Computed values

BrHNa2O in P2_1/m, (010)-oriented surface, 3.7-Å-thick slab | DFT-LDA | surface EA 2.48 eV
Se2SiSr2Te2 in P2_1/m | r²SCAN+rVV10 | band gap pressure coefficient -99.9 meV/GPa | calculated derivative of the band gap with respect to ln V 3.41 eV | calculated a_V (lowest direct gap) 1.43 eV | inverse volume compressibility 34.1 GPa